Calculated properties

compound; symmetry; theory; result
C6H6Cl2CuN4; P-1; r2SCAN+rVV10; "hole mass (at 5° from c) 4.2 m_e; hole mass (at 13° from the normal to the ac plane) 18 m_e"
NiThF6; Fm-3m; r2SCAN+U; "mean Bader basin volume (Ni) 8.8 Å³; mean Bader basin volume (Th) 18.8 Å³; mean Bader basin volume (F) 17.0 Å³"